First-principles data

formula & symmetry & system & method & mean electronic relative permittivity & long-wavelength refractive index (mean over directions) \\
\hline
Li2PbGeS3Se & Cm & -2% biaxial strain in the (010) plane & r²SCAN & 7.105 & 2.666 \\